We ran HSE on orthorhombic Zn$_2$In$_2$RhVO$_9$ (space group Cmcm, #63) (remark: with a line 75% as strong at 816 cm⁻¹) and found that its HSE06 Raman shift of the most intense line above 50 cm⁻¹ is 892 cm-1.